rhombohedral Cr$_{4}$MgS$_{8}$ in R-3m, no. 166
functional: r2SCAN meta-GGA
resistivity–mean free path product along the worst axis: 84.4 ×10⁻¹⁶ Ω m²
spin polarization of the current: 96 %